First-principles data

r2SCAN meta-GGA gives InNbO3 in R-3 a volume of the unit cell (hexagonal axes, Z = 6) of 530.1 Å³.
r2SCAN meta-GGA gives TiFeCoGa in F-43m, No. 216 a volume of the unit cell (Z = 4) of 190.9 Å³ and a volume per atom of 11.93 Å³.
SevenNet-l3i5 (machine-learned potential) gives LaSeCl in Pnma, No. 62 a volume of the unit cell of 306.8 Å³ and a number of atoms in the cell of 12.
DFT (PBEsol) predicts that Cs2AgScCl6 in P4/mmm has a volume of the unit cell of 283.0 Å³ and a number of atoms in the cell of 10.
r2SCAN meta-GGA predicts that Sc2AgZn in Cmcm has a volume of the unit cell of 307.8 Å³, a number of atoms in the cell of 16 and a volume per atom of 19.24 Å³.
DFT (PBEsol) predicts that Ga3PAs2 in Imm2, No. 44 has a volume of the unit cell of 261.1 Å³ and a number of formula units Z of 2.
r2SCAN meta-GGA predicts that ScMgZr in P4/nmm has a volume of the unit cell (Z = 2) of 140.5 Å³ and a volume per atom of 23.42 Å³.
r2SCAN+SOC gives ScAgZn4 in P63mc, No. 186 a volume of the unit cell (12 atoms) of 189.0 Å³ and a volume per atom of 15.75 Å³.
r2SCAN meta-GGA predicts that AuHf30SbC15TeBr28 in Cm, No. 8 has a volume of the unit cell (152 atoms) of 3575 Å³ and a volume per atom of 23.52 Å³.
r2SCAN meta-GGA predicts that ScAgHfSe4 in Imma, No. 74 has a volume of the unit cell of 701.3 Å³ and a number of atoms in the cell of 28.
r2SCAN meta-GGA predicts that TaFeSi in Pnma has a volume of the unit cell (12 atoms) of 163.6 Å³.
r2SCAN meta-GGA predicts that MgCrAs2 in P-3m1, No. 164 has a volume of the unit cell of 73.80 Å³ and a number of atoms in the cell of 4.
DFT (PBEsol) gives Y3LiAg2Mg3 in Amm2, No. 38 a volume of the unit cell (18 atoms) of 419.9 Å³ and a volume per atom of 23.33 Å³.
r2SCAN meta-GGA predicts that PdPt2Au in P4/mmm, No. 123 has a volume of the unit cell of 62.92 Å³, a number of atoms in the cell of 4 and a volume per atom of 15.73 Å³.
r2SCAN meta-GGA gives LiTi3N4 in Pm-3m, No. 221 a volume of the unit cell of 72.64 Å³, a number of formula units Z of 1 and a volume per atom of 9.080 Å³.
r2SCAN meta-GGA gives FeNiP4 in P21 a volume of the unit cell of 158.3 Å³ and a number of atoms in the cell of 12.
SOGGA11 predicts that LaLuS2 in P4/mmm, No. 123 has a volume of the unit cell of 88.06 Å³, a number of atoms in the cell of 4 and a volume per atom of 22.01 Å³.
revPBE gives HfO2 (hafnium oxide) in Pbca, No. 61 a volume of the unit cell (24 atoms) of 288.3 Å³.
r2SCAN meta-GGA predicts that TaMo8 in I4/mmm, No. 139 has a volume of the unit cell (Z = 2) of 285.7 Å³.
DFT (PBE) predicts that VReB in Cmcm, No. 63 has a volume of the unit cell of 132.5 Å³ and a number of atoms in the cell of 12.
r2SCAN meta-GGA gives rock-salt TiN in Fm-3m a volume of the unit cell (8 atoms) of 76.24 Å³ and a volume per atom of 9.530 Å³.
HSE06+D3 predicts that PbThO4 in C2/c, No. 15 has a volume of the unit cell (Z = 4) of 335.3 Å³ and a volume per atom of 13.97 Å³.
DFT (PBEsol) predicts that Ba2ZnO2ClBr in I4mm, No. 107 has a volume of the unit cell (Z = 2) of 289.6 Å³.
Stillinger-Weber (force field) gives hexagonal zinc telluride in P63mc, No. 186 a volume of the unit cell (4 atoms) of 113.5 Å³.
DFT (PBEsol) gives cotunnite-type calcium hydride in Pnma, No. 62 a volume of the unit cell of 136.8 Å³ and a number of formula units Z of 4.
r2SCAN+D3(BJ)-ATM predicts that Sc2Cu3Ga in R-3m, No. 166 has a volume of the unit cell (hexagonal axes) of 271.1 Å³, a number of formula units Z of 3 and a volume per atom of 15.06 Å³.
r2SCAN meta-GGA gives Zn2VN3 in Cmc21 a volume of the unit cell (24 atoms) of 275.5 Å³.
r2SCAN+rVV10 predicts that CaPdSn in P4/nmm, No. 129 has a volume of the unit cell of 144.5 Å³ and a number of atoms in the cell of 6.
r2SCAN meta-GGA gives Cs2CdZnF6 in Fm-3m, No. 225 a volume of the unit cell of 652.6 Å³ and a number of formula units Z of 4.
r2SCAN+D4 gives TeO2 (tellurium dioxide) in P-421m, No. 113 a volume of the unit cell (Z = 2) of 102.5 Å³.
DFT (PBEsol) gives lithium niobate-type zinc metagermanate a volume of the unit cell (hexagonal axes, 30 atoms) of 287.5 Å³.
r2SCAN+rVV10 gives ZrWMoO7 in Cm a volume of the unit cell (Z = 6) of 817.8 Å³.